DFT results

When orthorhombic PdKBrF2 (No. 63) is calculated with r2SCAN meta-GGA, the average atomic basin volume of potassium from Bader analysis is 19.3 Å^3, the average atomic basin volume of palladium from Bader analysis is 15.7 Å^3, the average atomic basin volume of bromine from Bader analysis is 27.6 Å^3 and the average atomic basin volume of fluorine from Bader analysis is 15.5 Å^3.
We ran r2SCAN meta-GGA on orthorhombic Mo6Nb5Sc (No. 71) and found that its average atomic basin volume of scandium from Bader analysis is 10.2 Å^3, its average atomic basin volume of niobium from Bader analysis is 15.5 Å^3 and its average atomic basin volume of molybdenum from Bader analysis is 19.1 Å^3.
We ran r²SCAN+rVV10 on RbAgHfTeSe2 (P21/m) and found that its average atomic basin volume of rubidium from Bader analysis is 27.3 Å^3, its average atomic basin volume of silver from Bader analysis is 20.2 Å^3, its average atomic basin volume of hafnium from Bader analysis is 13.8 Å^3, its average atomic basin volume of tellurium from Bader analysis is 40.3 Å^3 and its average atomic basin volume of selenium from Bader analysis is 33.1 Å^3.
When triclinic C14H15ClN2OPd (No. 2) is calculated with r²SCAN+rVV10, the average atomic basin volume of nitrogen from Bader analysis is 11.9 Å^3, the average atomic basin volume of hydrogen from Bader analysis is 6.4 Å^3, the average atomic basin volume of palladium from Bader analysis is 22.1 Å^3, the average atomic basin volume of carbon from Bader analysis is 10.4 Å^3, the average atomic basin volume of oxygen from Bader analysis is 15.1 Å^3 and the average atomic basin volume of chlorine from Bader analysis is 33.9 Å^3.